Computed values

KSmSe2 in R-3m
functional: PET-OMat-S (machine-learned potential)
unit cell volume (hexagonal axes): 369.9 Å³
number of formula units Z: 3

Li3GdAs2 in P-3m1
functional: DFT-r2SCAN
unit cell volume: 106.5 Å³
number of atoms in the cell: 6

GaMo4S8 in F-43m
functional: revTPSS
unit cell volume: 926.1 Å³
number of formula units Z: 4

YSc2AlN4 in C2
functional: PET-OMat-S (machine-learned potential)
cell volume (Z = 4): 374.1 Å³
volume per atom: 11.69 Å³

SbAlP2 in P-4m2
functional: DFT-PBE
unit-cell volume: 101.2 Å³
number of atoms in the cell: 4

Cd4HgSeTe4 in Imm2
functional: PET-MAD-S 1.6 (machine-learned potential)
volume of the unit cell: 680.0 Å³
number of formula units Z: 2

Cs2CaEuSb2 in P-4m2
functional: r2SCAN+rVV10
unit-cell volume (Z = 1): 263.6 Å³

Tl2NiGeO5 in P-1
functional: r2SCAN+U
volume of the unit cell (36 atoms): 515.9 Å³

ordered Cd0.5Zn0.5S in P3m1
functional: DFT-r2SCAN
volume of the unit cell (4 atoms): 89.61 Å³

Rb2Tl2Se5 in C2/c
functional: r2SCAN+rVV10
volume of the unit cell: 1248 Å³
number of formula units Z: 4

ScTi15O32 in P-4m2
functional: r2SCANh
unit cell volume: 548.6 Å³
number of formula units Z: 1

Sr2NiPd in P63/mmc
functional: DFT-r2SCAN
volume of the unit cell (Z = 2): 249.7 Å³
volume per atom: 31.21 Å³